Formula  Symmetry  Method  Formation energy relative to the convex hull [meV/atom]  Cohesive energy per atom [eV atom⁻¹]  Total density of states (TDOS) at EF [per eV per atom]  Band-structure Sommerfeld coefficient γ_band [mJ/(mol K²)]  Mass density [g/cm³]  Formation energy per atom including spin-orbit coupling [eV atom⁻¹]
La2Ir4SnGe3  P-4m2  r2SCAN  23  5.93  0.46  10.9  11.83  -0.796